DFT results

GaSnO(BO3) (space group Pnma), at 600 K by r²SCAN -> median free path (heat carriers) 22 nm, median speed (heat carriers) 3.0 km/s, median lifetime (heat carriers) 7.3 ps
MgHgCd2S4 (space group I-42m, #121), 300 K by r2SCAN+rVV10 -> median free path (heat carriers) 42 nm, median speed (heat carriers) 1.5 km/s, median lifetime (heat carriers) 23 ps